DFT results

Task: estimate the r2SCAN meta-GGA result for Sr2Cd6In (Cmcm).
Answer: bulk modulus B0 42 GPa

Task: estimate the r²SCAN+rVV10 result for a-Zn0.55Si0.3Ga0.15O1.38 (remark: a learned potential made the glass).
Answer: mean Born effective charge of gallium 2.76 e, mean Born effective charge of oxygen -1.83 e, mean Born effective charge of silicon 3.19 e and mean Born effective charge of zinc 2.08 e